Calculated properties

Ga2TeS (P4/mmm) | r2SCAN meta-GGA | volume of the conventional unit cell 86.98 Å³ | number of formula units Z 1
Ni₂CuSe₆ (P2₁/c) | r2SCAN meta-GGA | volume of the conventional unit cell (36 atoms) 665.6 Å³
Cd₄AsSe₂I (I-42m) | r2SCAN meta-GGA | volume of the conventional unit cell (Z = 2) 498.0 Å³ | volume per atom 31.13 Å³
Mo₂TiHfSi₈ (Pm) | SevenNet-l3i5 (machine-learned potential) | volume of the conventional unit cell (12 atoms) 175.0 Å³ | volume per atom 14.59 Å³
Sc2Mn3Ir (C2/m) | r2SCAN meta-GGA | volume of the conventional unit cell 195.5 Å³ | number of formula units Z 2
AcCsSe₂ (R-3m) | r2SCAN+rVV10 | volume of the conventional unit cell (hexagonal axes, Z = 3) 458.3 Å³
Fe₄ZrP₂ (P4₂/mnm) | r2SCAN meta-GGA | volume of the conventional unit cell 179.8 Å³ | number of atoms in the cell 14 | volume per atom 12.84 Å³
GaZn₄Sc (P6/mmm) | r2SCAN meta-GGA | volume of the conventional unit cell 96.00 Å³ | number of formula units Z 1 | volume per atom 16.00 Å³
Ca₄PrO₁₀B₃ (Cm) | PBE0 | volume of the conventional unit cell (36 atoms) 463.3 Å³
InAlN₂ (P4/mmm) | PET-OMAD-S (machine-learned potential) | volume of the conventional unit cell (4 atoms) 42.79 Å³ | volume per atom 10.70 Å³
GeTi₃C₃Sn (P3m1) | rVV10 | volume of the conventional unit cell (8 atoms) 129.7 Å³
NbTaSnS₄O₂ (Cm) | r2SCAN meta-GGA | volume of the conventional unit cell 357.2 Å³ | number of formula units Z 2
CoFePdNi (P2/m) | EAM (force field) | volume of the conventional unit cell 49.23 Å³ | number of formula units Z 1
Ga₄CoMn₃ (P4/mmm) | PET-OMat-S (machine-learned potential) | volume of the conventional unit cell (Z = 1) 104.9 Å³
Cd2SSe (P3m1) | GGA-PBE | volume of the conventional unit cell 332.1 Å³ | number of atoms in the cell 12
ZrNiGeAs (P4/nmm) | GGA-PBEsol | volume of the conventional unit cell (8 atoms) 125.6 Å³